Compound & Symmetry & Method & Result \\
\hline
ZrSi$_3$N$_4$ & R-3m & DFT-PBE & unit-cell volume (hexagonal axes, Z = 3) 228.6 Å³ \\
V2Pd & Fmmm & DFT-r2SCAN & cell volume V (12 atoms) 165.4 Å³ \\
Ca$_3$Ga & Pnma & DFT-r2SCAN & cell volume V (16 atoms) 536.0 Å³; volume per atom 33.50 Å³ \\
δ-TiH$_2$ & Fm-3m & DFT-r2SCAN & volume of the conventional unit cell 85.44 Å³; number of formula units Z 4 \\
NaLiMgZrSe$_4$ & P2/m & MACE-MPA-0 (machine-learned potential) & volume of the unit cell 179.1 Å³; number of atoms in the cell 8 \\
K2TcFCl5 & I4mm & DFT-r2SCAN & volume of the unit cell 445.4 Å³; number of atoms in the cell 18 \\
HfSnO4 & P21/m & PET-OMat-S+D3(BJ) (machine-learned potential) & unit-cell volume 140.4 Å³; number of atoms in the cell 12; volume per atom 11.70 Å³ \\
TiO$_2$ & P3$_1$21 & MACE-MPA-0+D3(BJ) (machine-learned potential) & unit cell volume 167.9 Å³; number of atoms in the cell 9; volume per atom 18.66 Å³ \\
ordered Mg$_{1.5}$Cd$_{0.5}$SnO$_3$ & P4mm & rev-vdW-DF2 & cell volume (12 atoms) 197.2 Å³ \\
Fe$_4$CoGa & P4/mmm & DFT-HSE06 & volume of the unit cell 76.21 Å³; number of formula units Z 1 \\
ZnWO$_4$ & I4$_1$/a & DFT-PBEsol & cell volume V 261.0 Å³; number of atoms in the cell 24; volume per atom 10.88 Å³ \\
La6IrO12 & R-3 & DFT-PBEsol & cell volume (hexagonal axes) 891.0 Å³; number of atoms in the cell 57; volume per atom 15.63 Å³ \\
LaMgCo & P-62m & DFT-r2SCAN & unit cell volume 209.9 Å³; number of formula units Z 3; volume per atom 23.32 Å³ \\
Ag$_2$CrSi & P4/nmm & DFT-r2SCAN & volume of the unit cell 1179 Å³; number of formula units Z 20 \\
CrCd$_4$Zn$_3$Sn$_8$Sb$_{16}$ & I-4 & r²SCAN+rVV10 & conventional cell volume 2102 Å³; number of atoms in the cell 64 \\
InGa3Al2As6 & Cm & DFT-PBE & unit cell volume (Z = 2) 590.5 Å³; volume per atom 24.61 Å³ \\
Ta$_5$Sb & P2/m & DFT-PBEsol & unit cell volume (6 atoms) 108.4 Å³ \\
Mo3Al3Si2Ge & C2 & PET-OMat-S (machine-learned potential) & cell volume (Z = 2) 263.9 Å³ \\
Sc$_2$GeCl$_2$ & R-3m & rev-vdW-DF2 & conventional cell volume (hexagonal axes, 15 atoms) 331.7 Å³ \\
HfTi$_2$TaO$_8$ & Imm2 & DFT-r2SCAN & unit cell volume 273.4 Å³; number of formula units Z 2 \\
Ni2In-type BaF$_2$ & - & BLYP & volume of the conventional unit cell 110.3 Å³; number of atoms in the cell 6 \\
2H-WSSe & P63mc & PBE+D3(BJ) & unit cell volume 111.1 Å³; number of atoms in the cell 6 \\
ordered CaMn$_2$As$_{1.5}$P$_{0.5}$ & C2/m & r²SCAN+rVV10 & cell volume V 829.6 Å³; number of atoms in the cell 40 \\
HgCd4S2Te3 & R3m & PET-OMAD-S (machine-learned potential) & unit cell volume (hexagonal axes) 908.9 Å³; number of formula units Z 3; volume per atom 30.30 Å³ \\